the learned potential PET-MAD (on structures that it relaxed and DFT didn't) predicts that NaO$_3$Sb in Fddd, orthorhombic (ion: Na, by: vacancy) has an E$_m$ for Na vacancy migration (ML potential) of 0.93 eV and a MLIP migration energy for three-dimensional vacancy-mediated Na diffusion of 0.93 eV.